Computed values

AlKTe$_2$ (Immm, orthorhombic) | r²SCAN | unit cell volume 637.8 Å³ | number of formula units Z 4
ordered InP$_{0.5}$As$_{0.5}$ (R3m, rhombohedral) | GGA-PBEsol | unit cell volume (hexagonal axes) 319.6 Å³ | number of atoms in the cell 12 | volume per atom 26.63 Å³
MgZnSi2N4 (Pc) | PET-MAD-S 1.6+D3(BJ) (machine-learned potential) | unit cell volume 165.3 Å³ | number of atoms in the cell 16
GdSi (Pnma, orthorhombic) | GGA-PBEsol | conventional cell volume (Z = 4) 172.5 Å³
BiNbO$_6$Sr$_2$ (Amm2, orthorhombic) | MACE-MPA-0 (machine-learned potential) | unit-cell volume 487.8 Å³ | number of formula units Z 2 | volume per atom 24.39 Å³
Ag$_2$BaSi$_2$ (I4/mmm, tetragonal) | r²SCAN | volume of the unit cell 217.8 Å³ | number of formula units Z 2 | volume per atom 21.78 Å³
Ge$_3$N$_8$Si$_3$ (Pm, monoclinic) | PET-OMat-S (machine-learned potential) | conventional cell volume 162.8 Å³ | number of formula units Z 1
RaTe (Fm$\bar{3}$m, cubic) | r2SCAN+rVV10 | cell volume V 375.4 Å³ | number of formula units Z 4
IrNiW$_2$ (Pmmm, orthorhombic) | MACE-MPA-0 (machine-learned potential) | conventional cell volume (4 atoms) 57.02 Å³
Ba$_2$ClNaO$_6$ (Fm$\bar{3}$m, cubic) | GGA-PBEsol | conventional cell volume 518.9 Å³ | number of atoms in the cell 40
CrReS$_6$ (P4/m, tetragonal) | GGA-PBE | volume of the conventional unit cell 156.4 Å³ | number of atoms in the cell 8
zinc-blende AsGa (F$\bar{4}$3m, cubic) | DFT-LDA | volume of the unit cell (8 atoms) 177.7 Å³ | volume per atom 22.21 Å³
P$_3$Sc$_4$Te (R$\bar{3}$m, rhombohedral) | r²SCAN | cell volume (hexagonal axes) 487.7 Å³ | number of atoms in the cell 24
ReRuV$_2$ (P4/mmm, tetragonal) | r²SCAN | unit cell volume 54.40 Å³ | number of formula units Z 1 | volume per atom 13.60 Å³
SnO2 (P6222) | PBE+D3 | volume of the unit cell 206.3 Å³ | number of formula units Z 3 | volume per atom 22.92 Å³
Cs$_2$FN$_2$ (C2/m, monoclinic) | r²SCAN | unit cell volume (Z = 2) 262.7 Å³
delafossite AgTaN2 (R-3m) | HSEsol | unit-cell volume (hexagonal axes) 157.4 Å³ | number of formula units Z 3
MoTa$_4$Ti (C2/m, monoclinic) | r2SCAN+D3(BJ)-ATM+SOC | unit cell volume (Z = 2) 207.0 Å³
BaSrCu2Ga2 (P-3m1) | MACE-MPA-0 (machine-learned potential) | volume of the unit cell 157.1 Å³ | number of formula units Z 1
LiSScTe (Pmm2, orthorhombic) | PET-OMat-S (machine-learned potential) | cell volume 90.87 Å³ | number of formula units Z 1
Hf$_2$Mo$_3$N$_8$Ti$_3$ (Pm, monoclinic) | GGA-PBE | unit cell volume (16 atoms) 167.8 Å³
Al2CO (I-42d) | GGA-PBEsol | unit cell volume (16 atoms) 179.2 Å³ | volume per atom 11.20 Å³
montroydite (HgO) | rev-vdW-DF2 | unit cell volume (8 atoms) 135.7 Å³
AsGa$_4$PSb$_2$ (Pmm2, orthorhombic) | DFT-LDA | unit cell volume 193.6 Å³ | number of formula units Z 1